DFT results

DFT (r2SCAN) predicts that cubic manganese cobalt carbide Mn22CoC6 [Fm-3m] has an energy above hull of 99 meV/atom, a cohesive energy of 4.18 eV/atom, a states at Fermi level of 0.52 per eV per atom, an unenhanced Sommerfeld coefficient of 35.4 mJ/(mol K²) and a density of 7.26 g/cm³.
DFT (r2SCAN) gives cubic SrY7 intermetallic [Fm-3m] an energy above hull of 155 meV/atom, a cohesive energy of 3.68 eV/atom, a states at Fermi level of 0.87 per eV per atom, an unenhanced Sommerfeld coefficient of 16.32 mJ/(mol K²) and a density of 4.12 g/cm³.
DFT (r2SCAN) predicts that monoclinic EuHfGe2O7 [C2] has an energy above hull of 23 meV/atom, a cohesive energy of 5.95 eV/atom, a states at Fermi level of 0.14 per eV per atom, an unenhanced Sommerfeld coefficient of 3.5 mJ/(mol K²), a density of 6.45 g/cm³ and a formation energy with spin-orbit coupling of -2.656 eV/atom.
r²SCAN+rVV10 gives tetragonal SmSbTe [P4/nmm] (remark: 4f levels left out) an energy above hull of 0.0 meV/atom, a states at Fermi level of 0.19 per eV per atom, an unenhanced Sommerfeld coefficient of 1.32 mJ/(mol K²), a density of 7.67 g/cm³ and a formation energy with spin-orbit coupling of -1.378 eV/atom.